Simulation summary

Formula; Space group; Method; Remark; Result
Tm2GaSi; P21/m; r2SCAN; "4f moments left out; the magnetic order is undecided"; "largest atomic magnetic moment 0.04 μB; μ_0M_s 0.03 T; absolute value of the spin polarization at EF 9 %"
Li15CrO8; Cm; r2SCAN; -; "largest atomic magnetic moment 3.48 μB; μ_0M_s 0.00 T; lowest energy among non-FM spin configurations, referenced to FM -2 meV per magnetic atom"
Pa2ReC2; I4/mmm; r2SCAN; -; "largest atomic magnetic moment 0.19 μB; μ_0M_s 0.09 T; absolute value of the spin polarization at EF 11 %"
VOs; Pm-3m; r2SCAN; -; "largest atomic magnetic moment 0.82 μB; μ_0M_s 0.31 T; absolute value of the spin polarization at EF 65 %; lowest energy among non-FM spin configurations, referenced to FM 41 meV per magnetic atom"
KBa2IrO6; P21/c; r2SCAN+rVV10; -; "largest atomic magnetic moment 0.74 μB; μ_0M_s 0.00 T; lowest energy among non-FM spin configurations, referenced to FM -9 meV per magnetic atom"
MnRh3Sb4; P2_1; r2SCAN+rVV10; -; "largest atomic magnetic moment 3.66 μB; μ_0M_s 0.00 T; absolute value of the spin polarization at EF 0.00 %; lowest energy among non-FM spin configurations, referenced to FM -38 meV per magnetic atom"
Mn4Co3Po; P4mm; r2SCAN; the magnetic order is undecided; "largest atomic magnetic moment 3.62 μB; μ_0M_s 0.00 T; absolute value of the spin polarization at EF 0.00 %; lowest energy among non-FM spin configurations, referenced to FM -77.4 meV per magnetic atom"
GaHf5N8; F-43m; PBEsol; the magnetic order is undecided; "largest atomic magnetic moment 0.06 μB; μ_0M_s 0.03 T; absolute value of the spin polarization at EF 19 %"